Simulation summary

SOGGA gives Ga5Al2N7 in Imm2 (Imm2 order with 48% unlike pairs) (remark: doubtful: it includes the strain energy of another functional's geometry) an energy relative to the Imm2 ordering with 29% unlike pairs of -0.868 meV atom⁻¹.